CeCuMgS3 in P21/m by r2SCAN meta-GGA -> local magnetic moment on Ce 0.99 μ_B
La10Ge3Te3 in P-62m by r2SCAN meta-GGA -> local magnetic moment on Ge -0.06 μ_B